Computed values

* AsGa, pressurized to 3 GPa: HSE calculated band gap 1.8 eV [experiment: AsGa (F-43m) at ambient pressure: band gap = 1.4 eV (300 K)]
* Co2FeLiO4 in No. 121: r²SCAN+U calculated band gap 2.2 eV
* ordered Sc0.5Al0.5N in No. 115: GGA-PBE calculated band gap 2.2 eV
* BeMoO4 in F-43m: HSE06@PBE calculated band gap 5.8 eV
* elpasolite F6InK2Na: r²SCAN calculated band gap 6.3 eV
* Cl4InLi in No. 13: r²SCAN+rVV10 calculated band gap 3.6 eV
* YNb4TcRu4 in P4/mmm: r²SCAN calculated band gap 0.0 eV
* rhombohedral BaO3Ti, pressurized to 5 GPa: PBEsol+SOC calculated band gap 2.0 eV [experiment: BaO3Ti (tetragonal perovskite) at ambient pressure: band gap = 3.2 eV (approximate value)]
* PS4Sb in No. 2: r²SCAN+D4 calculated band gap 2.1 eV
* α-NbO2 in No. 88: HSE calculated band gap 1.5 eV [experiment: band gap = 0.88 eV]
* Cs2YScO4 in Cmc21: GGA-PBE calculated band gap 3.0 eV
* antifluorite Na2Se: GW (G0W0@PBEsol) calculated band gap 3.6 eV
* cubic Rb2Se: GGA-PBEsol calculated band gap 1.8 eV
* BiKLaO6Sc in No. 216: HSE calculated band gap 3.9 eV
* CoGa2Zn in No. 113: GGA-PBE calculated band gap 0.1 eV
* AuKTe in No. 194: DFT-LDA calculated band gap 0.0 eV
* Ta6TiW in No. 166: r²SCAN+rVV10 calculated band gap 0.0 eV
* BaS3Si in No. 19, start: r²SCAN: GW (G0W0@r²SCAN) calculated band gap 4.9 eV
* Al2AsGaSe3 in No. 8: HSE calculated band gap 1.7 eV
* BiInSe2Te in No. 160: HSE06+D3 calculated band gap 0.7 eV
* CIn2N2O2 in No. 164: HSE calculated band gap 3.3 eV
* LiWO3(OH)·H2O in P21: r²SCAN+rVV10 calculated band gap 2.8 eV
* wurtzite SZn in No. 186, biaxial ε∥ = +2%, (0001) plane: PBEsol+D3 calculated band gap 2.1 eV [experiment: unstrained SZn (2H, P63mc): band gap = 3.91 eV (2 K, gap at Gamma)]
* BaMnTe2 in No. 129: r²SCAN+rVV10 calculated band gap 0.2 eV